Computed values

When NiIrP (Pnma) is calculated with r²SCAN, the magnetic moment is 0.00 μB/formula unit.
We ran r²SCAN on CaNi₄C (Cmcm) and found that its magnetic moment is 0.00 μB/formula unit.
When BiPd2RhTe2 (Pnma) is calculated with GGA-PBEsol, the magnetic moment is 0.00 μB/formula unit.
We ran BEEF-vdW on FeRuPt4 (Cmmm) (remark: another spin order may be lower) and found that its magnetic moment is 4.18 μB/formula unit.